Within r²SCAN+rVV10, KAlBr4 (Pnna) is found to have an isochoric heat capacity (50 K) of 77.4 J/(mol K), an isochoric heat capacity (100 K) of 110.4 J/(mol K), an isochoric heat capacity (200 K) of 132.6 J/(mol K), an isochoric heat capacity (298 K) of 141.0 J/(mol K), an isochoric heat capacity (600 K) of 147.0 J/(mol K) and an isochoric heat capacity (1000 K) of 148.8 J/(mol K).
Within r2SCAN, K2 Mo1 O8 P1 Sm1 (Ibca) is found to have an isochoric heat capacity (50 K) of 66 J/(mol K), an isochoric heat capacity (100 K) of 133 J/(mol K), an isochoric heat capacity (200 K) of 202 J/(mol K), an isochoric heat capacity (298 K) of 240 J/(mol K), an isochoric heat capacity (600 K) of 292 J/(mol K) and an isochoric heat capacity (1000 K) of 311 J/(mol K).
Al3 I1 Te3 (Pnma) was studied in r²SCAN+rVV10, where its isochoric heat capacity (50 K) equals 70.0 J/(mol K), its isochoric heat capacity (100 K) equals 110.6 J/(mol K), its isochoric heat capacity (200 K) equals 148.4 J/(mol K), its isochoric heat capacity (298 K) equals 161.0 J/(mol K), its isochoric heat capacity (600 K) equals 170.8 J/(mol K) and its isochoric heat capacity (1000 K) equals 173.6 J/(mol K).
ilmenite-type MgSnO3 (R-3) was studied in r2SCAN, where its isochoric heat capacity (50 K) equals 8.0 J/(mol K), its isochoric heat capacity (100 K) equals 29.5 J/(mol K), its isochoric heat capacity (200 K) equals 70.5 J/(mol K), its isochoric heat capacity (298 K) equals 93.0 J/(mol K), its isochoric heat capacity (600 K) equals 115.0 J/(mol K) and its isochoric heat capacity (1000 K) equals 121.0 J/(mol K).
Within r2SCAN, AgHg2GaS4 (I-42m) is found to have an isochoric heat capacity (50 K) of 77.6 J/(mol K), an isochoric heat capacity (100 K) of 124.0 J/(mol K), an isochoric heat capacity (200 K) of 170.4 J/(mol K), an isochoric heat capacity (298 K) of 184.8 J/(mol K), an isochoric heat capacity (600 K) of 196.0 J/(mol K) and an isochoric heat capacity (1000 K) of 198.4 J/(mol K).
Within r²SCAN+rVV10, Ba1 Cu1 Se1 Te2 Y1 (Cmcm) is found to have an isochoric heat capacity (50 K) of 72.6 J/(mol K), an isochoric heat capacity (100 K) of 120.0 J/(mol K), an isochoric heat capacity (200 K) of 141.0 J/(mol K), an isochoric heat capacity (298 K) of 145.8 J/(mol K), an isochoric heat capacity (600 K) of 148.8 J/(mol K) and an isochoric heat capacity (1000 K) of 149.4 J/(mol K).
Al3 Ca3 O14 Sb1 Si2 (P321) was studied in r2SCAN, where its isochoric heat capacity (50 K) equals 51 J/(mol K), its isochoric heat capacity (100 K) equals 152 J/(mol K), its isochoric heat capacity (200 K) equals 299 J/(mol K), its isochoric heat capacity (298 K) equals 391 J/(mol K), its isochoric heat capacity (600 K) equals 508 J/(mol K) and its isochoric heat capacity (1000 K) equals 547 J/(mol K).
F6 Na2 U1 (P-3) was studied in r²SCAN+U, where its isochoric heat capacity (50 K) equals 41.4 J/(mol K), its isochoric heat capacity (100 K) equals 107.1 J/(mol K), its isochoric heat capacity (200 K) equals 175.5 J/(mol K), its isochoric heat capacity (298 K) equals 198.9 J/(mol K), its isochoric heat capacity (600 K) equals 217.8 J/(mol K) and its isochoric heat capacity (1000 K) equals 222.3 J/(mol K).
Ag1 F5 Ti1 (C2/c) was studied in r2SCAN, where its isochoric heat capacity (50 K) equals 49.0 J/(mol K), its isochoric heat capacity (100 K) equals 86.8 J/(mol K), its isochoric heat capacity (200 K) equals 128.1 J/(mol K), its isochoric heat capacity (298 K) equals 147.7 J/(mol K), its isochoric heat capacity (600 K) equals 166.6 J/(mol K) and its isochoric heat capacity (1000 K) equals 171.5 J/(mol K).
Within r2SCAN, F6 Ru1 Sr1 (C2) is found to have an isochoric heat capacity (50 K) of 43.2 J/(mol K), an isochoric heat capacity (100 K) of 92.8 J/(mol K), an isochoric heat capacity (200 K) of 144.0 J/(mol K), an isochoric heat capacity (298 K) of 168.0 J/(mol K), an isochoric heat capacity (600 K) of 190.4 J/(mol K) and an isochoric heat capacity (1000 K) of 196.0 J/(mol K).
Ga1 P1 Si1 Sr2 (P2_1/m) was studied in r²SCAN+rVV10, where its isochoric heat capacity (50 K) equals 41.5 J/(mol K), its isochoric heat capacity (100 K) equals 80.0 J/(mol K), its isochoric heat capacity (200 K) equals 108.5 J/(mol K), its isochoric heat capacity (298 K) equals 116.5 J/(mol K), its isochoric heat capacity (600 K) equals 122.5 J/(mol K) and its isochoric heat capacity (1000 K) equals 124.0 J/(mol K).
As1 Ba1 Li1 (P-6m2) was studied in r²SCAN+rVV10, where its isochoric heat capacity (50 K) equals 28.5 J/(mol K), its isochoric heat capacity (100 K) equals 46.8 J/(mol K), its isochoric heat capacity (200 K) equals 63.0 J/(mol K), its isochoric heat capacity (298 K) equals 68.7 J/(mol K), its isochoric heat capacity (600 K) equals 73.2 J/(mol K) and its isochoric heat capacity (1000 K) equals 74.1 J/(mol K).